Zr5TaAl3C3 (Cm) by rev-vdW-DF2 (remark: doubtful: it includes the strain energy of another functional's geometry) => formation energy -0.7 eV atom⁻¹